Task: estimate the r²SCAN result for MgZn2BeO4 (I-42m).
Answer: maximum thickness-shear-mode (TSM) coupling coefficient k² 8.6 %, largest effective transverse piezoelectric coefficient of a clamped film 0.88 C/m² and (e31,f²/ε)_max 11.0 GPa

Q: What does r2SCAN+rVV10 and r2SCAN give for sulphur (S) (P3₂21)?
A: The maximum thickness-shear-mode (TSM) coupling coefficient k² is 0.0 %, the largest effective transverse piezoelectric coefficient of a clamped film is 0.01 C/m² and the (e31,f²/ε)_max is 0 GPa.

Q: What does r²SCAN give for SnGa₄S₇ (Pc)?
A: The maximum thickness-shear-mode (TSM) coupling coefficient k² is 0.5 %, the largest effective transverse piezoelectric coefficient of a clamped film is 0.19 C/m² and the (e31,f²/ε)_max is 0.22 GPa.

Task: estimate the r2SCAN+rVV10 and r2SCAN result for Mo2Te3Se (P3m1).
Answer: maximum thickness-shear-mode (TSM) coupling coefficient k² 0.4 %, largest effective transverse piezoelectric coefficient of a clamped film 0.05 C/m² and (e31,f²/ε)_max 0.02 GPa

Task: estimate the r2SCAN+rVV10 and r2SCAN result for Sr₃Ba₃As₄P₂ (P6̄2m).
Answer: maximum thickness-shear-mode (TSM) coupling coefficient k² 0.2 %, largest effective transverse piezoelectric coefficient of a clamped film 0.08 C/m² and (e31,f²/ε)_max 0.07 GPa

Task: estimate the r²SCAN result for Al₅CuS₈ thiospinel.
Answer: maximum thickness-shear-mode (TSM) coupling coefficient k² 0.0 %, largest effective transverse piezoelectric coefficient of a clamped film 0.06 C/m² and (e31,f²/ε)_max 0.03 GPa

Q: What does r²SCAN give for α-eucryptite (AlLiSiO₄) (R3)?
A: The maximum thickness-shear-mode (TSM) coupling coefficient k² is 0.2 %, the largest effective transverse piezoelectric coefficient of a clamped film is 0.09 C/m² and the (e31,f²/ε)_max is 0.16 GPa.